Computed values

| compound | space group | method | result |
|---|---|---|---|
| Ba<sub>4</sub>Sb<sub>3</sub> | I-43d | r2SCAN+rVV10 | colour CIELAB (L*) 65; colour CIELAB (a*) 0.00; colour CIELAB (b*) 5; colour CIELAB (C*) 5 |
| Ta<sub>4</sub>NiIr<sub>7</sub> | C2/m | HSE06 hybrid DFT | volume 15 Å³ per atom |
| Ba2MoO3F4 | Cc | r2SCAN meta-GGA | mean Bader charge (Ba) 1.73 e; mean Bader charge (Mo) 2.87 e; mean Bader charge (O) -1.02 e; mean Bader charge (F) -0.82 e |
| Mg2SiS4 | I-42m | r2SCAN + spin-orbit coupling | valence spin splitting 9 meV; conduction spin splitting 0.00 meV |
| RuCu2Al3 | P4/mmm | r2SCAN meta-GGA | volume 13 Å³ per atom |
| YNi2Sn2 | I4/mmm | r2SCAN meta-GGA | states at the Fermi level per eV per atom of its element (Y 4d) 0.83; states at the Fermi level per eV per atom of its element (Ni 3d) 0.71; states at the Fermi level per eV per atom of its element (Sn 5s) 0.043; states at the Fermi level per eV per atom of its element (Sn 5p) 0.32 |
| Sr<sub>2</sub>AuScO<sub>6</sub> | Fm-3m | r2SCAN meta-GGA | energy above hull 36 meV/atom; cohesive energy 5.11 eV/atom; density 6.59 g/cm³; formation energy with spin-orbit coupling -2.329 eV/atom |
| Ni<sub>5</sub>Cu | P4/mmm | r2SCAN + spin-orbit coupling | spin magnetisation 0.66 T |